{"compound": "Sr3BiO", "space_group": "Pm-3m", "method": "LDA", "volume of the unit cell (Z = 1) [Å³]": 128.7}
{"compound": "Ta6Zn2AlIn3", "space_group": "I4mm", "method": "GGA-PBEsol", "unit-cell volume [Å³]": 416.4, "number of formula units Z": 2, "volume per atom [Å³]": 17.35}
{"compound": "hcp magnesium", "space_group": "P63/mmc", "method": "EAM (force field)", "unit cell volume (2 atoms) [Å³]": 46.19}
{"compound": "Co2UN2", "space_group": "P-3m1", "method": "r²SCAN", "unit cell volume [Å³]": 57.50, "number of formula units Z": 1, "volume per atom [Å³]": 11.50}
{"compound": "In3GaBi4", "space_group": "P-43m", "method": "r2SCAN+rVV10", "unit cell volume [Å³]": 258.7, "number of atoms in the cell": 8}
{"compound": "HgIn2Te4", "space_group": "Fmm2", "method": "r²SCAN", "conventional cell volume [Å³]": 1009, "number of formula units Z": 4, "volume per atom [Å³]": 36.04}
{"compound": "Sr3Nb2CS4", "space_group": "Cmmm", "method": "r²SCAN", "cell volume V (Z = 4) [Å³]": 999.2}
{"compound": "Au3Sb", "space_group": "P-6m2", "method": "PET-OMat-S (machine-learned potential)", "volume of the conventional unit cell (4 atoms) [Å³]": 81.14, "volume per atom [Å³]": 20.28}